Compound  Space group  Method  Conventional cell volume (Z = 2) [Å³]
MnReO4  P-1  r²SCAN+U  137.0